## Cu4TiSe4 (P-43m)
r2SCAN results
magnetic moment: 0.00 μB/formula unit